First-principles data

r2SCAN with HSE06 band edges predicts that an Al(Cu) center in Cu2Al2SeS3 (C2) has a (0/2+) transition level above the valence band of 1.72 eV, a (0/2+) transition level below the conduction band of 1.13 eV, a (2-/0) transition level above the valence band of 2.82 eV and a (2-/0) transition level below the conduction band of 0.03 eV. r2SCAN with HSE06 band edges predicts that a Nb(Mo) center in RbNdMo2O8 (Pbcn) (remark: 4f levels left out) has a (-/+) transition level above the valence band of 1.51 eV and a (-/+) transition level below the conduction band of 3.62 eV. DFT-r2SCAN predicts that a Sn(In)-Va(As) pair in CuAu-I ordered In0.5Ga0.5As (P-4m2) (modeled as an ordered alloy) has a (0/2+) transition level above the valence band of 0.32 eV. r2SCAN with HSE06 band edges predicts that a Zr(Y) center in T-YTaO4 (I4_1/a) has a (0/+) donor level above the valence band of 5.20 eV and a (0/+) donor level below the conduction band of 0.85 eV. DD-RSH-CAM gives O vacancy in Ca3(PO4)2 (R-3m) (site 18h at 0.16 0.84 0.57) (remark: further charges may be stable) a (0/2+) transition level above the valence band of 5.06 eV and a (0/2+) transition level below the conduction band of 4.48 eV. DD-RSH-CAM gives a Li(Pb) center in Li8PbO6 (R-3) a (3-/2-) triple acceptor level above the valence band of 3.35 eV and a (3-/2-) triple acceptor level below the conduction band of 2.51 eV. r2SCAN with HSE06 band edges predicts that a N(S) center in KNaS (Pnma) has a (+/2+) double donor level above the valence band of 0.89 eV, a (+/2+) double donor level below the conduction band of 2.73 eV, a (0/+) donor level above the valence band of 1.16 eV, a (0/+) donor level below the conduction band of 2.46 eV, a (-/0) acceptor level above the valence band of 2.86 eV and a (-/0) acceptor level below the conduction band of 0.76 eV. DFT-HSE06 predicts that a Va(Br) center in Nb3SBr7 (P3m1) (3d site at (0.5, 0.5, 0.23)) has a (0/+) donor level above the valence band of 1.20 eV and a (0/+) donor level below the conduction band of 0.40 eV. DFT-HSE06 gives a Fe(Li) center in NaLi3SiO4 (I4_1/a) (Wyckoff site 16f, x = 0.0, y = 0.39, z = 0.32) a (+/2+) double donor level above the valence band of 1.72 eV, a (+/2+) double donor level below the conduction band of 4.75 eV, a (0/+) donor level above the valence band of 5.09 eV, a (0/+) donor level below the conduction band of 1.39 eV, a (-/0) acceptor level above the valence band of 6.38 eV and a (-/0) acceptor level below the conduction band of 0.09 eV. DFT-HSE06 predicts that a Ge(Sb) center in TaRuSb (F-43m) has a (-/0) acceptor level above the valence band of 0.01 eV and a (-/0) acceptor level below the conduction band of 1.28 eV. DFT-HSE06 gives a Va(O) center in SnTe3O8 (Ia-3) (16c (0.17, 0.17, 0.17)) (remark: further charges may be stable) a (0/2+) transition level above the valence band of 2.79 eV and a (0/2+) transition level below the conduction band of 1.87 eV. r2SCAN with HSE06 band edges predicts that a Li(Zn) center in ordered Cd0.25Zn0.75S (P-43m) (remark: further charges may be stable) has a (-/0) acceptor level above the valence band of 0.26 eV and a (-/0) acceptor level below the conduction band of 2.68 eV.